rhombohedral BiI₃ (R-3)
functional: DFT-PBE
unit-cell volume (hexagonal axes): 1246 Å³
number of formula units Z: 6

platinum antimonide (Pt₆Sb) (P4/mmm)
functional: DFT-r2SCAN
volume of the conventional unit cell: 118.9 Å³
number of formula units Z: 1

NaCdBi (Pnma)
functional: DFT-r2SCAN
unit cell volume: 345.7 Å³
number of atoms in the cell: 12

cesium magnesium nickel hydride (Cs₂MgNiH₆) (I4/mmm)
functional: r2SCAN+rVV10
cell volume V (20 atoms): 278.6 Å³